Calculations on orthorhombic Ag5PS4Cl2 [Amm2] with DFT (r2SCAN) yield a largest component of the Pockels tensor of 5.84 pm/V, a maximum n³r of 74.8 pm/V and a maximum n³r/ε with ε along the applied field of 7.08 pm/V.
Calculations on tetragonal AlMg2AgSe4 [I-42m] with r²SCAN and r²SCAN+rVV10 yield a largest component of the Pockels tensor of 1.06 pm/V, a maximum n³r of 12.1 pm/V and a maximum n³r/ε with ε along the applied field of 1.66 pm/V.